When monoclinic Ni2FeTe3 in No. 11 is calculated with r2SCAN+rVV10, the elastic stiffness constant C11 is 44.8 GPa, the elastic stiffness constant C12 is 27.3 GPa, the elastic stiffness constant C13 is 26.8 GPa, the elastic stiffness constant C22 is 84.5 GPa, the elastic stiffness constant C23 is 25.1 GPa and the elastic stiffness constant C33 is 84.3 GPa.

When orthorhombic WPd4Ag in No. 47 is calculated with r2SCAN, the elastic stiffness constant C44 is 96.6 GPa, the elastic stiffness constant C55 is 39.4 GPa and the elastic stiffness constant C66 is 103 GPa.